First-principles data

CsYZnTe<sub>3</sub> (space group No. 63) by AMSET without the carriers' screening of phonons (r²SCAN's bands fitted to HSE06's, with spin-orbit coupling) -> polar optical phonon (POP) fraction of intrinsic hole scattering at 900 K 98 %, thermoelectric power factor (PF) anisotropy ratio, best/worst axis, with hole doping optimized for the best axis (AMSET, T = 900 K) 10.1, AMSET best-axis power factor S²σ at optimal hole doping at 900 K 8.2 μW/(cm K²), p-type conductivity at p = 10¹⁹ cm⁻³ and 900 K (AMSET) 10 S/cm, hole mobility at p = 10¹⁹ cm⁻³ and 900 K (AMSET) 6 cm²/(V s)